{"formula": "Zr2CsI5", "sg": "P-1, #2", "xc": "r2SCAN+rVV10", "cell volume V (Z = 2) [Å³]": 609.3}
{"formula": "Ag2InSb", "sg": "R-3m, #166", "xc": "r2SCAN+rVV10", "unit cell volume (hexagonal axes) [Å³]": 264.3, "number of formula units Z": 3}
{"formula": "In2Ga3As5", "sg": "R3m", "xc": "PET-OMat-S+D3(BJ) (machine-learned potential)", "unit cell volume (hexagonal axes) [Å³]": 756.4, "number of atoms in the cell": 30, "volume per atom [Å³]": 25.21}
{"formula": "MoTaS3Se", "sg": "P3m1, #156", "xc": "rev-vdW-DF2", "volume of the conventional unit cell [Å³]": 115.4, "number of atoms in the cell": 6}
{"formula": "uranium diantimonide", "sg": "Pnma, #62", "xc": "MACE-MPA-0 (machine-learned potential)", "conventional cell volume [Å³]": 323.4, "number of formula units Z": 4}
{"formula": "NbTaC", "sg": "P2/m, #10", "xc": "LDA", "unit cell volume [Å³]": 81.18, "number of atoms in the cell": 6}
{"formula": "KCNSe", "sg": "Pbcm, #57", "xc": "SevenNet-0 (machine-learned potential)", "unit-cell volume (Z = 4) [Å³]": 380.6, "volume per atom [Å³]": 23.79}
{"formula": "AgNa2AsSe4", "sg": "I-4, #82", "xc": "PBEsol", "unit cell volume (16 atoms) [Å³]": 412.3}
{"formula": "Al4PtGe", "sg": "P4/mmm, #123", "xc": "rev-vdW-DF2", "cell volume (Z = 1) [Å³]": 108.7}
{"formula": "cadmium telluromolybdate", "sg": "P-42_1m, #113", "xc": "HSEsol", "conventional cell volume (Z = 2) [Å³]": 247.0, "volume per atom [Å³]": 13.72}
{"formula": "Ag2ZnO2", "sg": "P21/c", "xc": "vdW-DF-cx", "unit cell volume [Å³]": 281.3, "number of atoms in the cell": 20}
{"formula": "CaZnIn", "sg": "P63/mmc", "xc": "r2SCAN", "unit cell volume [Å³]": 142.4, "number of atoms in the cell": 6}
{"formula": "KNaLiAs", "sg": "R3m", "xc": "PET-OMat-S (machine-learned potential)", "conventional cell volume (hexagonal axes) [Å³]": 345.1, "number of formula units Z": 3}
{"formula": "SiSn", "sg": "Ama2, #40", "xc": "MS2", "cell volume V [Å³]": 430.6, "number of formula units Z": 8, "volume per atom [Å³]": 26.91}
{"formula": "silica", "sg": "C2, #5", "xc": "MACE-MPA-0+D3(BJ) (machine-learned potential)", "volume of the conventional unit cell [Å³]": 413.0, "number of formula units Z": 8, "volume per atom [Å³]": 17.21}
{"formula": "C15 CeMg2", "sg": "Fd-3m", "xc": "MACE-MPA-0 (machine-learned potential)", "unit cell volume [Å³]": 656.2, "number of formula units Z": 8}
{"formula": "Cr3FeS8", "sg": "R-3, #148", "xc": "MACE-MPA-0 (machine-learned potential)", "cell volume (hexagonal axes, Z = 3) [Å³]": 538.7}
{"formula": "Co2GeSi", "sg": "C2/m", "xc": "PBE", "volume of the conventional unit cell (16 atoms) [Å³]": 204.9}
{"formula": "Fe3Mn3Si2", "sg": "I2_13, #199", "xc": "PBE", "unit cell volume (Z = 4) [Å³]": 367.7, "volume per atom [Å³]": 11.49}
{"formula": "Pt2TiSc", "sg": "P2_1/m, #11", "xc": "r2SCAN", "cell volume V (Z = 2) [Å³]": 138.6}
{"formula": "indium iodate", "sg": "P6_3, #173", "xc": "r2SCAN", "volume of the unit cell (Z = 2) [Å³]": 423.8, "volume per atom [Å³]": 16.30}
{"formula": "TiAl2", "sg": "I41/amd", "xc": "r2SCAN", "unit cell volume (24 atoms) [Å³]": 376.6, "volume per atom [Å³]": 15.69}
{"formula": "NbScNi2O6", "sg": "P2_1, #4", "xc": "r2SCAN+U", "unit cell volume [Å³]": 872.8, "number of atoms in the cell": 80}
{"formula": "Fe3NiP4", "sg": "Cm", "xc": "MACE-MPA-0 (machine-learned potential)", "conventional cell volume (Z = 2) [Å³]": 176.6}